According to r2SCAN, Al₆Ni₅O₁₄ in #10 (temperature: 300) has a fractional four-phonon contribution to the inverse lifetime of heat-carrying phonons at 300 K from Boltzmann transport theory at the r2SCAN level of 4.2 % and a Λ at κ_cum/κ_L = 0.5 (r2SCAN phonon BTE, 300 K) of 42.0 nm.